Computed values

| Compound | Symmetry | Method | Result |
|---|---|---|---|
| Mg3PdAg2 | P-3m1 | r²SCAN | interband imaginary permittivity ε″ at 3 eV 5.5; interband imaginary permittivity ε″ at 5 eV 3.3 |
| Zr5Si4 | P63/mcm | r²SCAN | interband imaginary permittivity ε″ at 3 eV 15; interband imaginary permittivity ε″ at 5 eV 12 |
| Bi1 La1 O2 Sc1 | Cmcm | r²SCAN | interband imaginary permittivity ε″ at 3 eV 7.1; interband imaginary permittivity ε″ at 5 eV 4.7 |
| Y3RhGa3 | C2/m | r²SCAN | interband imaginary permittivity ε″ at 0.5 eV 51; interband imaginary permittivity ε″ at 0.75 eV 41; interband imaginary permittivity ε″ at 1 eV 30; interband imaginary permittivity ε″ at 1.25 eV 28; interband imaginary permittivity ε″ at 1.5 eV 21; interband imaginary permittivity ε″ at 2 eV 16 |
| La2Pt3Sb | Fmmm | r²SCAN | interband imaginary permittivity ε″ at 0.5 eV 38; interband imaginary permittivity ε″ at 0.75 eV 36; interband imaginary permittivity ε″ at 1 eV 40; interband imaginary permittivity ε″ at 1.25 eV 39; interband imaginary permittivity ε″ at 1.5 eV 25; interband imaginary permittivity ε″ at 2 eV 18 |
| Ag2 Au8 Sc1 | C2/m | r²SCAN | interband imaginary permittivity ε″ at 0.5 eV 78; interband imaginary permittivity ε″ at 0.75 eV 72; interband imaginary permittivity ε″ at 1 eV 52; interband imaginary permittivity ε″ at 1.25 eV 39; interband imaginary permittivity ε″ at 1.5 eV 32; interband imaginary permittivity ε″ at 2 eV 15 |
| Mo3 Pd1 V4 | P4/mmm | r²SCAN | interband imaginary permittivity ε″ at 0.5 eV 97; interband imaginary permittivity ε″ at 0.75 eV 92; interband imaginary permittivity ε″ at 1 eV 111; interband imaginary permittivity ε″ at 1.25 eV 58; interband imaginary permittivity ε″ at 1.5 eV 48; interband imaginary permittivity ε″ at 2 eV 29 |
| Ga1 La1 Si1 | P3m1 | r²SCAN | interband imaginary permittivity ε″ at 3 eV 15; interband imaginary permittivity ε″ at 5 eV 7.3 |
| Ag8Zn4Bi | I4/mmm | r²SCAN | interband imaginary permittivity ε″ at 3 eV 11; interband imaginary permittivity ε″ at 5 eV 3.3 |
| Pd7InSe2 | I4/mmm | r²SCAN | interband imaginary permittivity ε″ at 3 eV 9.3; interband imaginary permittivity ε″ at 5 eV 5.1 |
| Au4 Ga1 Ge1 | P2/m | r²SCAN | interband imaginary permittivity ε″ at 3 eV 10; interband imaginary permittivity ε″ at 5 eV 5.5 |
| SrLaSn | P63/mmc | r²SCAN | interband imaginary permittivity ε″ at 0.5 eV 18; interband imaginary permittivity ε″ at 0.75 eV 14; interband imaginary permittivity ε″ at 1 eV 13; interband imaginary permittivity ε″ at 1.25 eV 12; interband imaginary permittivity ε″ at 1.5 eV 12; interband imaginary permittivity ε″ at 2 eV 21 |
| Ag1 Ba1 O2 | Cmcm | r²SCAN | interband imaginary permittivity ε″ at 0.5 eV 0.25; interband imaginary permittivity ε″ at 0.75 eV 0.00; interband imaginary permittivity ε″ at 1 eV 0.00; interband imaginary permittivity ε″ at 1.25 eV 0.00; interband imaginary permittivity ε″ at 1.5 eV 0.04; interband imaginary permittivity ε″ at 2 eV 0.88 |
| Ba3 O1 Sn1 | Imma | r2SCAN+rVV10 | interband imaginary permittivity ε″ at 0.5 eV 12; interband imaginary permittivity ε″ at 0.75 eV 11; interband imaginary permittivity ε″ at 1 eV 11; interband imaginary permittivity ε″ at 1.25 eV 10; interband imaginary permittivity ε″ at 1.5 eV 10; interband imaginary permittivity ε″ at 2 eV 12 |
| Hf1 Mg1 Zn6 | Amm2 | r²SCAN | interband imaginary permittivity ε″ at 3 eV 16; interband imaginary permittivity ε″ at 5 eV 7.4 |
| Ir1 Rh5 Ti2 | Amm2 | r²SCAN | interband imaginary permittivity ε″ at 3 eV 35; interband imaginary permittivity ε″ at 5 eV 7.6 |
| Cu5 La1 Mg7 | Imm2 | r²SCAN | interband imaginary permittivity ε″ at 3 eV 8.6; interband imaginary permittivity ε″ at 5 eV 4.0 |
| S5 Sc5 Si1 | C2/m | r²SCAN | interband imaginary permittivity ε″ at 3 eV 7.0; interband imaginary permittivity ε″ at 5 eV 6.6 |
| Ba1 Ge1 Ni1 | Pnma | r²SCAN | interband imaginary permittivity ε″ at 0.5 eV 51; interband imaginary permittivity ε″ at 0.75 eV 46; interband imaginary permittivity ε″ at 1 eV 28; interband imaginary permittivity ε″ at 1.25 eV 15; interband imaginary permittivity ε″ at 1.5 eV 12; interband imaginary permittivity ε″ at 2 eV 9.5 |
| Hf2 Pt2 Sn1 | P4/mbm | r²SCAN | interband imaginary permittivity ε″ at 0.5 eV 22; interband imaginary permittivity ε″ at 0.75 eV 30; interband imaginary permittivity ε″ at 1 eV 48; interband imaginary permittivity ε″ at 1.25 eV 32; interband imaginary permittivity ε″ at 1.5 eV 24; interband imaginary permittivity ε″ at 2 eV 22 |
| SnBi3Sb4 | Amm2 | r2SCAN+rVV10 | interband imaginary permittivity ε″ at 3 eV 9.0; interband imaginary permittivity ε″ at 5 eV 3.3 |
| Pr3 Pt3 Sb4 | I-43d | r²SCAN | interband imaginary permittivity ε″ at 3 eV 15; interband imaginary permittivity ε″ at 5 eV 8.6 |
| Ge1 La1 Os1 Si1 | P21/m | r²SCAN | interband imaginary permittivity ε″ at 0.5 eV 26; interband imaginary permittivity ε″ at 0.75 eV 22; interband imaginary permittivity ε″ at 1 eV 17; interband imaginary permittivity ε″ at 1.25 eV 18; interband imaginary permittivity ε″ at 1.5 eV 17; interband imaginary permittivity ε″ at 2 eV 14 |
| Ni1 Pd2 Zn3 | P4/mmm | r²SCAN | interband imaginary permittivity ε″ at 3 eV 7.9; interband imaginary permittivity ε″ at 5 eV 7.0 |
| TaRu3P2 | Pmc21 | r²SCAN | interband imaginary permittivity ε″ at 0.5 eV 35; interband imaginary permittivity ε″ at 0.75 eV 25; interband imaginary permittivity ε″ at 1 eV 22; interband imaginary permittivity ε″ at 1.25 eV 29; interband imaginary permittivity ε″ at 1.5 eV 34; interband imaginary permittivity ε″ at 2 eV 30 |
| Mn2 Nb3 Ru1 | P4/mmm | r²SCAN | interband imaginary permittivity ε″ at 3 eV 27; interband imaginary permittivity ε″ at 5 eV 20 |
| Ag3 S6 Sn1 Y2 | C2/m | r²SCAN | interband imaginary permittivity ε″ at 0.5 eV 0.00; interband imaginary permittivity ε″ at 0.75 eV 0.31; interband imaginary permittivity ε″ at 1 eV 0.99; interband imaginary permittivity ε″ at 1.25 eV 3.1; interband imaginary permittivity ε″ at 1.5 eV 4.6; interband imaginary permittivity ε″ at 2 eV 3.5 |
| Rh1 Y4 Zn3 | P4/mmm | r²SCAN | interband imaginary permittivity ε″ at 0.5 eV 34; interband imaginary permittivity ε″ at 0.75 eV 21; interband imaginary permittivity ε″ at 1 eV 18; interband imaginary permittivity ε″ at 1.25 eV 20; interband imaginary permittivity ε″ at 1.5 eV 18; interband imaginary permittivity ε″ at 2 eV 13 |
| Ag2 Ba1 Mg4 | R-3m | r²SCAN | interband imaginary permittivity ε″ at 3 eV 3.9; interband imaginary permittivity ε″ at 5 eV 1.8 |
| Rh2TaGe | I4/mmm | r²SCAN | interband imaginary permittivity ε″ at 0.5 eV 27; interband imaginary permittivity ε″ at 0.75 eV 24; interband imaginary permittivity ε″ at 1 eV 32; interband imaginary permittivity ε″ at 1.25 eV 26; interband imaginary permittivity ε″ at 1.5 eV 24; interband imaginary permittivity ε″ at 2 eV 23 |
| Ag1 Ga1 La2 | Fm-3m | r²SCAN | interband imaginary permittivity ε″ at 0.5 eV 35; interband imaginary permittivity ε″ at 0.75 eV 66; interband imaginary permittivity ε″ at 1 eV 41; interband imaginary permittivity ε″ at 1.25 eV 28; interband imaginary permittivity ε″ at 1.5 eV 25; interband imaginary permittivity ε″ at 2 eV 19 |
| Al1 Fe2 | C2/m | r²SCAN | interband imaginary permittivity ε″ at 3 eV 13; interband imaginary permittivity ε″ at 5 eV 6.8 |